compound & space group & functional & remark & result \\
\hline
InAl3P3Sb & Pmm2 & r2SCAN meta-GGA & - & density 3.584 g/cm³; mean distance to the nearest neighbour 2.448 Å; lattice constant a 4.064 Å; lattice constant b 4.065 Å; lattice constant c 11.51 Å; mean distance from the Sb site to its 4 nearest neighbours 2.612 Å \\
amorphous Ni50Y50 & - & r2SCAN meta-GGA & a learned potential made the glass & density 6.03 g/cm³ \\